{"compound": "stannous iodide (SnI2)", "space_group": "R-3m, #166", "method": "r²SCAN+rVV10", "unit cell volume (hexagonal axes) [Å³]": 732.4, "number of formula units Z": 6}
{"compound": "lutetium orthoniobate (LuNbO4)", "space_group": "I41/amd, #141", "method": "HSE06", "conventional cell volume [Å³]": 339.4, "number of formula units Z": 4}
{"compound": "RuY2F2", "space_group": "I4/mmm, #139", "method": "PBEsol", "cell volume V (10 atoms) [Å³]": 158.1}
{"compound": "Pt3Ru5", "space_group": "P-6m2, #187", "method": "MACE-MPA-0 (machine-learned potential)", "volume of the conventional unit cell (8 atoms) [Å³]": 116.5}
{"compound": "TiN2O6F2", "space_group": "P-3m1, #164", "method": "HSE06+D3", "volume of the conventional unit cell [Å³]": 121.4, "number of atoms in the cell": 11}
{"compound": "europium dicarbide (EuC2)", "space_group": "I4/mmm, #139", "method": "HSE06", "unit cell volume [Å³]": 109.9, "number of atoms in the cell": 6}
{"compound": "hexagonal WC", "space_group": "P-6m2", "method": "PBEsol", "volume of the conventional unit cell [Å³]": 20.59, "number of formula units Z": 1}
{"compound": "BaSnTe2", "space_group": "R-3m", "method": "HSE06", "cell volume V (hexagonal axes, Z = 3) [Å³]": 455.7, "volume per atom [Å³]": 37.97}
{"compound": "PuBaTlCl6", "space_group": "P-31c, #163", "method": "r²SCAN+rVV10", "unit-cell volume (Z = 2) [Å³]": 618.3, "volume per atom [Å³]": 34.35}
{"compound": "SnHgCu2SeSTe2", "space_group": "P1, #1", "method": "PET-OMAD-S (machine-learned potential)", "unit-cell volume [Å³]": 206.1, "number of formula units Z": 1}
{"compound": "wurtzite BeTe", "space_group": "P63mc", "method": "MACE-MPA-0+D3(BJ) (machine-learned potential)", "conventional cell volume (Z = 2) [Å³]": 89.85, "volume per atom [Å³]": 22.46}
{"compound": "SrAuGe3", "space_group": "I4mm", "method": "r²SCAN+rVV10", "cell volume V [Å³]": 213.5, "number of formula units Z": 2}
{"compound": "Sr3Al2Ge3", "space_group": "P-62m", "method": "r2SCAN", "volume of the unit cell [Å³]": 221.7, "number of formula units Z": 1}
{"compound": "ScMn4N5", "space_group": "Immm, #71", "method": "r2SCAN", "cell volume V [Å³]": 193.0, "number of atoms in the cell": 20, "volume per atom [Å³]": 9.650}
{"compound": "ZnAgRbO2", "space_group": "I4mm, #107", "method": "r²SCAN+D3(BJ)", "conventional cell volume (Z = 2) [Å³]": 182.4}
{"compound": "CdSc2S4", "space_group": "Fd-3m", "method": "PBE", "volume of the unit cell (Z = 8) [Å³]": 1266}
{"compound": "ZnNi15Cr4", "space_group": "P4/mmm, #123", "method": "r2SCAN", "unit cell volume [Å³]": 219.4, "number of formula units Z": 1, "volume per atom [Å³]": 10.97}
{"compound": "lanthanum sesquioxide (La2O3)", "space_group": "Pnma, #62", "method": "PBEsol", "unit cell volume [Å³]": 308.4, "number of atoms in the cell": 20}
{"compound": "Bi2SrO4", "space_group": "C2/m, #12", "method": "rVV10", "unit cell volume [Å³]": 517.9, "number of atoms in the cell": 28}
{"compound": "Sn2Pb2MgSe5", "space_group": "Imm2, #44", "method": "PBEsol", "volume of the conventional unit cell [Å³]": 523.0, "number of formula units Z": 2, "volume per atom [Å³]": 26.15}
{"compound": "ZnCu3Sc2Mg2", "space_group": "P-4m2, #115", "method": "HSE06", "volume of the conventional unit cell [Å³]": 134.7, "number of atoms in the cell": 8}
{"compound": "perovskite lanthanum yttriate", "method": "r2SCAN", "volume of the conventional unit cell [Å³]": 305.6, "number of atoms in the cell": 20, "volume per atom [Å³]": 15.28}
{"compound": "Si2CGe", "space_group": "R3m", "method": "PBEsol", "volume of the conventional unit cell (hexagonal axes) [Å³]": 177.0, "number of formula units Z": 3}
{"compound": "BaAsF", "space_group": "Cmcm, #63", "method": "SevenNet-l3i5 (machine-learned potential)", "cell volume [Å³]": 289.4, "number of formula units Z": 4}